{"formula": "C2H5F6N2Bi", "sg": "P21/c", "xc": "r2SCAN+D3(BJ)", "theoretical density [g/cm³]": 3.528, "avg. NN distance rNN [Å]": 1.473, "lattice parameter along the a axis [Å]": 7.670, "unit cell dimension b [Å]": 9.415, "lattice parameter c [Å]": 10.01, "lattice angle β of the conventional cell [degrees]": 97.98}
{"formula": "Co₂Zr₂TaN₅", "sg": "Cm", "xc": "r2SCAN+rVV10", "theoretical density [g/cm³]": 8.34, "signed distance to the hull of all other phases (positive above) [meV atom⁻¹]": 74, "atomisation energy per atom [eV atom⁻¹]": 6.58}
{"formula": "Ce₂NbCo₂", "sg": "Immm", "xc": "revTPSS", "theoretical density [g/cm³]": 8.71, "N(EF) [per eV per atom]": 1.95}
{"formula": "ordered Hg₀.₄Cd₀.₆Te", "sg": "R3m", "xc": "hybrid DFT (HSE06)", "theoretical density [g/cm³]": 6.467, "avg. NN distance rNN [Å]": 2.841, "lattice parameter along the a axis [Å]": 4.643, "lattice parameter c [Å]": 56.79, "⟨dNN⟩ (Cd site, 4-fold coordination) [Å]": 2.842}
{"formula": "Hg₃As₄O₈", "sg": "P2₁/c", "xc": "r2SCAN+rVV10", "theoretical density [g/cm³]": 5.92, "signed distance to the hull of all other phases (positive above) [meV atom⁻¹]": 97, "atomisation energy per atom [eV atom⁻¹]": 3.45}
{"formula": "amorphous Hf39Al34Si27 oxide", "xc": "r2SCAN+rVV10", "remark": "a learned potential made the glass", "density (d) [g/cm³]": 5.569, "Young's modulus E [GPa]": 125.406, "average cation coordination number": 5.127, "average bond length d_avg [Å]": 1.916, "formation energy relative to the pure elements [eV atom⁻¹]": -3.327}
{"formula": "amorphous Hf₀.₇₆Al₀.₁₃Zr₀.₁₁Ox", "xc": "r2SCAN+rVV10", "remark": "a learned potential made the glass", "density (d) [g/cm³]": 8.518, "Young's modulus E [GPa]": 153.485, "average cation coordination number": 6.293, "average bond length d_avg [Å]": 2.082, "formation energy relative to the pure elements [eV atom⁻¹]": -3.671}
{"formula": "CaIr₂As₂", "sg": "I4/mmm", "xc": "DFT (r2SCAN)", "theoretical density [g/cm³]": 10.02, "atomisation energy per atom [eV atom⁻¹]": 5.04, "N(EF) [per eV per atom]": 0.361}